crystal, symmetry, theory, result
InGa4Sb5, #119, DFT-PBEsol, conventional cell volume 594.3 Å³; number of formula units Z 2
Fe3Co4Ge2, #164, DFT-PBEsol, conventional cell volume (Z = 1) 100.8 Å³
NaLaSn2O6, #121, DFT (r2SCAN), conventional cell volume 257.8 Å³; number of atoms in the cell 20
L12 CrPt3, -, "PET-OMat (a learned potential that was trained on PBE), at its own relaxed structure and not DFT's", conventional cell volume (4 atoms) 59.80 Å³; volume per atom 14.95 Å³
Bi3S3O2, I4/mmm, HSE06+D3, conventional cell volume (32 atoms) 653.0 Å³
BaPbTiSnO6, #44, DFT-PBE, conventional cell volume (20 atoms) 302.7 Å³
Ga5N3P2, R3m, DFT-PBEsol, "conventional cell volume (hexagonal axes, Z = 3) 437.3 Å³"
MgHgCdS3, #44, DFT (r2SCAN), conventional cell volume (Z = 2) 295.7 Å³